PBEsol predicts that HfFe2SrO6 (space group Imm2) (remark: not the ground state) has a unit cell volume of 214.0 Å³, a number of formula units Z of 2 and a volume per atom of 10.70 Å³.

r2SCAN gives Th2Mn12P7 (space group P-6) a unit cell volume (21 atoms) of 305.8 Å³ and a volume per atom of 14.56 Å³.

r2SCAN predicts that LuReN3 (space group Pnma) has a unit cell volume (20 atoms) of 223.0 Å³.

r2SCAN predicts that FeRbF3 (space group I4/mcm) has a unit cell volume of 288.8 Å³ and a number of atoms in the cell of 20.

r2SCAN predicts that ZrCuLaN2 (space group P2_1/m) has a unit cell volume (80 atoms) of 1151 Å³.

r2SCAN predicts that SrNaAs (space group F-43m) has a unit cell volume (Z = 4) of 373.1 Å³ and a volume per atom of 31.09 Å³.

PBEsol gives CaGeO2S (space group P4mm) a unit cell volume (Z = 1) of 73.26 Å³.

r2SCAN predicts that Sn3Co2Y3 (space group C2/m) has a unit cell volume (Z = 2) of 356.2 Å³.

r²SCAN+rVV10 gives Be4PTe2I (space group I-42m) a unit cell volume (Z = 2) of 336.8 Å³ and a volume per atom of 21.05 Å³.

r²SCAN+rVV10 gives yttrium monobromide (YBr) (space group P4/nmm) a unit cell volume of 113.7 Å³ and a number of formula units Z of 2.

PBEsol predicts that PdNiP (space group P-62m) (remark: doubtful: it relaxed to a cell whose proportions differ from the given one's by over 8%) has a unit cell volume (9 atoms) of 112.7 Å³.

PBEsol predicts that Rb2NaLiZn2O4 (space group Cm) has a unit cell volume of 300.9 Å³, a number of formula units Z of 2 and a volume per atom of 15.05 Å³.